formula	functional	remark	diffuson thermal conductivity (Allen-Feldman) at 300 K [W/m-K]	thermal diffusivity α at 300 K [mm²/s]
amorphous Hf74Y15Ti11 oxide	r2SCAN+rVV10	a learned potential made the glass; this method failed its lab check; its conductivities tend to be low	0.860	0.337
amorphous Al84La8Si8 oxide	r2SCAN+rVV10	a learned potential made the glass; this method failed its lab check; its conductivities tend to be low	1.26	0.533
a-Al32.6Si10.9O28.3N28.3	r2SCAN+rVV10	a learned potential made the glass; this method failed its lab check; its conductivities tend to be low	1.46	0.621
a-Si38.2Zr3.3O9.4N49.1	r2SCAN+rVV10	a learned potential made the glass; this method failed its lab check; its conductivities tend to be low	1.23	0.604